Computed values

Sc2TaCo3 (Cmmm, orthorhombic) | DFT-r2SCAN | mean interband ε2 from 800 to 2500 nm 18
Ti2WSn (P4/mmm, tetragonal) | DFT-r2SCAN | mean interband ε2 from 800 to 2500 nm 34
HfRu2Zn (P4/mmm, tetragonal) | DFT-r2SCAN | mean interband ε2 from 800 to 2500 nm 22
BaPd2Sb (Pmmn, orthorhombic) | r²SCAN+rVV10 | mean interband ε2 from 800 to 2500 nm 10
LaFe3Al2 (P6/mmm, hexagonal) | DFT-r2SCAN | mean interband ε2 from 800 to 2500 nm 34
CaYGa4 (P6/mmm, hexagonal) | DFT-r2SCAN | mean interband ε2 from 800 to 2500 nm 19
Ti3Pd2Si3 (Cmcm, orthorhombic) | DFT-r2SCAN | mean interband ε2 from 800 to 2500 nm 36
NbSn (Cmcm, orthorhombic) | DFT-r2SCAN | mean interband ε2 from 800 to 2500 nm 33